Computed values

tetragonal TaMnFe$_{2}$C in P4/mmm, No. 123 by DFT-r2SCAN → energy above hull 326 meV/atom, cohesive energy 5.58 eV/atom, states at Fermi level 0.40 per eV per atom, unenhanced Sommerfeld coefficient 4.75 mJ/(mol K²), density 10.67 g/cm³, formation energy with spin-orbit coupling 0.049 eV/atom